Simulation summary

aluminum monotelluride (space group No. 140) by HSE06 → cell volume 444.4 Å³, number of atoms in the cell 16
SiH$_4$Se (space group No. 38) by r²SCAN+rVV10 → cell volume (Z = 2) 190.1 Å³
TiFeNi$_2$ (space group No. 194) by r2SCAN → cell volume 282.7 Å³, number of formula units Z 6
Al$_4$PAs$_2$Sb (space group No. 25) by GFN1-xTB (tight binding) → cell volume 178.1 Å³, number of formula units Z 1, volume per atom 22.26 Å³
BaAs$_2$ (space group No. 7) by r2SCAN → cell volume 543.1 Å³, number of atoms in the cell 18, volume per atom 30.17 Å³
La$_8$Ni$_2$Sb$_5$ (space group No. 82) by r2SCAN → cell volume (Z = 2) 924.0 Å³
Ti$_5$SiSb$_2$ (space group No. 140) by PBE → cell volume (32 atoms) 558.4 Å³
RuAgCu$_2$ (space group No. 10) by PBEsol → cell volume (Z = 1) 53.35 Å³, volume per atom 13.34 Å³
rocksalt cadmium telluride by PET-OMat-S (machine-learned potential) → cell volume (Z = 4) 230.9 Å³, volume per atom 28.86 Å³
yttrium nitride (space group No. 187) by PBE → cell volume 29.75 Å³, number of formula units Z 1
Cd$_3$ZnSe$_3$Te (space group No. 8) by PBEsol → cell volume 448.2 Å³, number of formula units Z 2
Cd$_5$CrNi$_2$O$_8$ (space group No. 123) by r2SCAN → cell volume 192.0 Å³, number of formula units Z 1
CSi$_3$ (space group No. 51) by GFN1-xTB (tight binding) → cell volume (8 atoms) 133.1 Å³
GdCo$_2$B$_6$ (space group No. 71) by r2SCAN → cell volume (Z = 2) 159.1 Å³
Na$_5$Ga$_2$ (space group No. 166) by r2SCAN → cell volume (hexagonal axes, Z = 3) 532.6 Å³, volume per atom 25.36 Å³
ThAs$_2$O$_7$ (space group No. 63) by PBE → cell volume 830.8 Å³, number of formula units Z 4
LaSi2NbO8 (space group I-4m2) by PBEsol → cell volume 283.4 Å³, number of formula units Z 2, volume per atom 11.81 Å³
HfNb$_2$N (space group No. 129) by r2SCAN → cell volume 120.7 Å³, number of formula units Z 2
GeScSbSe (space group No. 156) by rVV10 → cell volume (Z = 1) 123.2 Å³
Sc$_2$SiS (space group No. 63) by HSE06 → cell volume 284.2 Å³, number of atoms in the cell 16
LaPtGe$_2$ (space group No. 63) by PBEsol → cell volume 330.5 Å³, number of formula units Z 4
Mg5PdIn (space group P4/mmm) by r2SCAN → cell volume 147.1 Å³, number of atoms in the cell 7
Sc$_3$IBr$_7$ (space group No. 8) by r²SCAN+rVV10 → cell volume 662.6 Å³, number of formula units Z 2
Bi$_2$Mo$_2$O$_9$ (space group No. 14) by vdW-DF-cx → cell volume (Z = 8) 1523 Å³, volume per atom 14.64 Å³
LuCo$_2$Si$_2$ (space group No. 139) by r2SCAN → cell volume (Z = 2) 139.2 Å³
Mn2MoO6 (space group P-1) by r²SCAN+U → cell volume (Z = 2) 201.1 Å³
ordered Mg$_{0.2}$Zn$_{0.8}$Te (space group No. 160) by SevenNet-l3i5 (machine-learned potential) → cell volume (hexagonal axes) 916.1 Å³, number of atoms in the cell 30
Ag3P2Te (space group P21/c) by r2SCAN → cell volume (24 atoms) 530.4 Å³
ordered SnTe$_{0.75}$Se$_{0.25}$ (space group No. 221) by SevenNet-l3i5 (machine-learned potential) → cell volume 253.3 Å³, number of atoms in the cell 8, volume per atom 31.67 Å³
Mo$_5$As$_4$ (space group No. 87) by r2SCAN → cell volume 304.9 Å³, number of atoms in the cell 18
Ba2ZrTiO6 (space group Fm-3m) by r2SCAN → cell volume (40 atoms) 549.6 Å³, volume per atom 13.74 Å³
Ca$_2$PdN$_2$ (space group No. 139) by LDA → cell volume 149.2 Å³, number of atoms in the cell 10